Simulation summary

| Crystal | Space group | Functional | Result |
|---|---|---|---|
| Al₂KBr₇ | P2₁/c, monoclinic | r²SCAN+rVV10 | average second-order on-site IFC of K atoms 20 N/m; average second-order on-site IFC of Al atoms 211 N/m; average second-order on-site IFC of Br atoms 81 N/m |
| Sc2Se3 | R-3m | r²SCAN+rVV10 | average second-order on-site IFC of Sc atoms 126 N/m; average second-order on-site IFC of Se atoms 109 N/m |
| B13N2 | C2/m | DFT-r2SCAN | average second-order on-site IFC of B atoms 376 N/m; average second-order on-site IFC of N atoms 518 N/m |
| AlBa₃O₄ | Pnma, orthorhombic | DFT-r2SCAN | average second-order on-site IFC of Ba atoms 89 N/m; average second-order on-site IFC of Al atoms 459 N/m; average second-order on-site IFC of O atoms 156 N/m |
| PdSiF6 | R-3 | DFT-r2SCAN | average second-order on-site IFC of Pd atoms 208 N/m; average second-order on-site IFC of Si atoms 595 N/m; average second-order on-site IFC of F atoms 188 N/m |
| NiAc₂O₄ | I4/mmm, tetragonal | r²SCAN+U | average second-order on-site IFC of Ni atoms 255 N/m; average second-order on-site IFC of Ac atoms 175 N/m; average second-order on-site IFC of O atoms 129 N/m |
| Cu₃Cs₄F₁₀ | C2, monoclinic | DFT-r2SCAN | average second-order on-site IFC of Cs atoms 37 N/m; average second-order on-site IFC of Cu atoms 237 N/m; average second-order on-site IFC of F atoms 85 N/m |
| C₄H₁₂O₃P₂ | C2/c, monoclinic | r²SCAN+rVV10 | average second-order on-site IFC of C atoms 775 N/m; average second-order on-site IFC of H atoms 221 N/m; average second-order on-site IFC of P atoms 857 N/m; average second-order on-site IFC of O atoms 353 N/m |